Calculated properties

At the r²SCAN level, Li2Rh3As (P-3m1, No. 164) shows a r2SCAN electron-phonon resistivity at 300 K in the lowest-resistivity direction of 7.67 μΩ·cm, a ratio of the largest to the smallest principal resistivity calculated with r2SCAN of 1.18, a phonon-limited resistivity at 77 K from the Ziman formula (r2SCAN) of 1.24 μΩ·cm, a phonon-limited (1/ρ)(dρ/dT) at T = 300 K from r2SCAN of 0.368 % per K, an electron transport lifetime τtr at 300 K (Drude model, r2SCAN) of 18.6 fs and a r2SCAN plasma frequency of 5.71 eV.